Task: estimate the r2SCAN with HSE06 band edges result for Fe_Hf in Hf2ON2 [P1] (site 1a at 0.53 0.76 0.72) (remark: further charges may be stable).
Answer: (+1/0) CTL below the CBM 2.83 eV, (0/-1) CTL above the VBM 0.92 eV, (0/-1) CTL below the CBM 2.25 eV, (-1/-2) CTL above the VBM 2.09 eV and (-1/-2) CTL below the CBM 1.08 eV

Q: What does r2SCAN with HSE06 band edges give for Si_Ga in GaInZnO4 [R3m] (remark: further charges may be stable)?
A: The (+1/0) CTL below the CBM is 0.03 eV.

Q: What does r2SCAN with HSE06 band edges give for V_Zr in ZrSi2O6 [C2/c] (remark: further charges may be stable)?
A: The (+2/+1) CTL below the CBM is 6.08 eV, the (+1/0) CTL below the CBM is 5.29 eV, the (0/-1) CTL above the VBM is 2.34 eV and the (0/-1) CTL below the CBM is 4.45 eV.

Task: estimate the r2SCAN with HSE06 band edges result for V_Sr in NbInSr2O6 [P21/c].
Answer: (+2/+1) CTL below the CBM 4.43 eV, (-1/-2) CTL above the VBM 1.29 eV and (-1/-2) CTL below the CBM 3.98 eV

Q: What does r2SCAN with HSE06 band edges give for Li_i in GaAs?
A: The (+1/0) CTL below the CBM is 0.01 eV.